Within PBEsol+DMFT, Co3PtAl4 (space group R3) is found to have a coefficient of the T-linear term in the electronic heat capacity of 24.096 mJ/(mol K²).

Within r²SCAN, harmonic, at constant volume, Sc2Au3Al5 (space group Cmc21) (element: Al) is found to have a r²SCAN-calculated harmonic lattice heat capacity C<sub>v</sub> at 298 K of 229 J/(mol K).

Ba2Se3S (space group P1) was studied in r²SCAN+rVV10, where its molar heat capacity at constant volume at 50 K equals 73.2 J/(mol K), its molar heat capacity at constant volume at 100 K equals 115.8 J/(mol K), its molar heat capacity at constant volume at 200 K equals 138.0 J/(mol K), its molar heat capacity at constant volume at 298 K equals 144.0 J/(mol K), its molar heat capacity at constant volume at 600 K equals 148.2 J/(mol K) and its molar heat capacity at constant volume at 1000 K equals 149.4 J/(mol K).

Within DFT-r2SCAN, ScHfAl (space group P63/mmc) is found to have a distance to the convex hull of 60 meV/atom, a cohesive energy E<sub>c</sub> of 4.96 eV/atom, a total DOS at the Fermi energy of 0.88 per eV per atom, a bare Sommerfeld coefficient of 6.18 mJ/(mol K²), a theoretical density of 6.80 g/cm³ and a formation energy per atom including spin-orbit coupling of -0.302 eV/atom.

Ga<sub>3</sub>Ir<sub>4</sub>TaY<sub>2</sub> (space group P-4m2, #115) was studied in DFT-r2SCAN, where its distance to the convex hull equals 60 meV/atom, its cohesive energy E<sub>c</sub> equals 6.11 eV/atom, its total DOS at the Fermi energy equals 0.55 per eV per atom, its bare Sommerfeld coefficient equals 12.9 mJ/(mol K²), its theoretical density equals 12.04 g/cm³ and its formation energy per atom including spin-orbit coupling equals -0.780 eV/atom.

Within PBEsol+DMFT, Pd<sub>6</sub>YSb (space group P4/mmm, #123) (-1.2% uniaxial strain along [001]) is found to have a coefficient of the T-linear term in the electronic heat capacity of 11.480 mJ/(mol K²).

Within DFT-r2SCAN, YCeS<sub>2</sub>F<sub>2</sub> (space group P4mm, #99) is found to have a distance to the convex hull of 20 meV/atom, a cohesive energy E<sub>c</sub> of 5.96 eV/atom, a total DOS at the Fermi energy of 0.015 per eV per atom, a bare Sommerfeld coefficient of 0.18 mJ/(mol K²) and a theoretical density of 5.28 g/cm³.

Within r²SCAN+rVV10, CaLaPS (space group R3m) is found to have a molar heat capacity at constant volume at 50 K of 22.8 J/(mol K), a molar heat capacity at constant volume at 100 K of 58.8 J/(mol K), a molar heat capacity at constant volume at 200 K of 85.6 J/(mol K), a molar heat capacity at constant volume at 298 K of 93.2 J/(mol K), a molar heat capacity at constant volume at 600 K of 98.0 J/(mol K) and a molar heat capacity at constant volume at 1000 K of 99.2 J/(mol K).